crystal & space group & system & theory & remark & result \\
\hline
ScHfSnC & P63mc & - & r2SCAN & - & occupation n_3d per Sc atom 1.8; centre of gravity of the occupied Sc 3d states with respect to the Fermi energy -2.32 eV; occupation n_5d per Hf atom 2.9; occupation n_5s per Sn atom 1.5; centre of gravity of the occupied Sn 5s states with respect to the Fermi energy -7.42 eV; occupation n_5p per Sn atom 2.8 \\
Ta$_{9}$VO$_{25}$ & I$\bar{4}$ & - & r2SCAN & - & pressure coefficient of the highest-frequency mode 7.6 cm-1/GPa; Gruneisen parameter of the highest phonon mode 1.36; incompressibility 185 GPa \\
Sc$_{2}$MgAg$_{6}$ & C2/m & - & r2SCAN & - & volume 18 Å³/atom \\
C$_{16}$H$_{11}$Cl$_{2}$NOS & P$\bar{1}$ & - & r2SCAN+rVV10 & - & occupation n_2p per C atom 2.7; normalized first moment of the occupied C 2p projected density of states about the VBM -5.14 eV; occupation n_1s per H atom 0.7; normalized first moment of the occupied H 1s projected density of states about the VBM -6.03 eV; occupation n_2p per O atom 4.7; normalized first moment of the occupied O 2p projected density of states about the VBM -3.54 eV \\
Nb3GaC & Cmcm & - & r2SCAN & - & E$_{form}$ -0.6 eV per atom \\
Y$_{4}$C$_{5}$ & Pbam & migration of the Y vacancy, path: the easiest & r2SCAN on a learned potential's paths & - & E$_{m}$ 2.12 eV \\
MnNiPdAl & I$\bar{4}$m2 & - & r2SCAN & - & density of states at the Fermi level 0.37 per eV per atom \\
CuGa(SO$_{4}$)$_{2}$ & C2/m & - & r2SCAN shifted to the HSE06 gap & - & long-wavelength refractive index 1.65; optical permittivity ε$_{opt}$ 2.72; index of refraction n for 589 nm light 1.67; birefringence in the long-wavelength limit 0.025; refractive-index anisotropy at 589 nm 0.027; Abbe value 53 \\
CoNiSn$_{6}$ & C2/m & - & r2SCAN & - & occupation n_3d per Co atom 8.1; centre of gravity of the occupied Co 3d states with respect to the Fermi energy -1.55 eV; occupation n_3d per Ni atom 8.9; centre of gravity of the occupied Ni 3d states with respect to the Fermi energy -2.20 eV; occupation n_5s per Sn atom 1.5; centre of gravity of the occupied Sn 5s states with respect to the Fermi energy -7.50 eV \\
Ba$_{3}$Cd$_{2}$As$_{4}$ & C2/m & - & r2SCAN+rVV10 & - & plasma frequency ω$_{p}$ 0.84 eV; rms electron group velocity at E$_{F}$ 2.94 ×10⁵ m/s; resistivity–mean free path product (ρλ) 223 ×10⁻¹⁶ Ω m²; smallest principal plasma frequency 0.23 eV; largest principal value of ω$_{p}$ 1.12 eV; resistivity scaling figure of merit ρλ for the best axis 133 ×10⁻¹⁶ Ω m² \\
K$_{3}$PrTb$_{2}$Se$_{6}$ & C2/m & - & r2SCAN+rVV10 & 4f levels left out & calculated E$_{g}$ (direct) 2.63 eV \\
Li4HP5O15 & P-1 & - & r2SCAN & - & G 34.5 GPa; modulus of elasticity 85.0 GPa; Poisson ratio 0.23; D$_{calc}$ 2.71 g/cc; bulk modulus (K) 45.0 GPa; Ranganathan–Ostoja-Starzewski anisotropy index 2.5 \\
ErAuSn (110) [F$\bar{4}$3m]/YNiSb (110) [F$\bar{4}$3m] & - & - & r2SCAN+rVV10 & - & interfacial work of separation 3.13 J/m²; closest atomic contact across the interface 2.70 Å; interfacial dipole shift 0.691 eV \\
C6H4CuN2O10 & C2/c & - & HSE06 & - & calculated E$_{g}$ (direct) 3.00 eV \\
Mn$_{2}$CoPo$_{3}$ & P6$_{3}$/mmc & - & r2SCAN & - & E$_{form}$ -0.1 eV per atom \\
K$_{2}$Mo$_{2}$O$_{5}$(C$_{2}$O$_{4}$)$_{2}$·2H$_{2}$O & P2$_{1}$/c & - & r2SCAN+U+rVV10 & - & G 14.3 GPa; modulus of elasticity 36.1 GPa; Poisson ratio 0.27; D$_{calc}$ 2.77 g/cc; bulk modulus (K) 23.7 GPa; Ranganathan–Ostoja-Starzewski anisotropy index 1.3 \\